* TiP-type hafnium phosphide [P63/mmc]: r2SCAN meta-GGA optical dielectric constant (real part, 633 nm) -1.9, ε2 at 633 nm 20
* Al1 Ca3 Pt3 [Cmcm]: r2SCAN meta-GGA optical dielectric constant (real part, 633 nm) -5.4, ε2 at 633 nm 7.0
* Sc2CoCu [P4/mmm]: r2SCAN meta-GGA optical dielectric constant (real part, 633 nm) 2.2, ε2 at 633 nm 12
* Mg1 Y1 Zr1 [Pmmn]: r2SCAN meta-GGA optical dielectric constant (real part, 633 nm) -9.2, ε2 at 633 nm 24
* Ge2 Ni4 Si2 Ti3 [Immm]: r2SCAN meta-GGA optical dielectric constant (real part, 633 nm) 3.6, ε2 at 633 nm 27
* Mg1 Pr1 Pt1 [P-62m]: r2SCAN meta-GGA optical dielectric constant (real part, 633 nm) -4.6, ε2 at 633 nm 20
* Ga4 La1 Ru1 [Pmma]: r2SCAN meta-GGA optical dielectric constant (real part, 633 nm) 8.3, ε2 at 633 nm 24
* Hf1 Ti1 V4 [F-43m]: r2SCAN meta-GGA optical dielectric constant (real part, 633 nm) -0.63, ε2 at 633 nm 34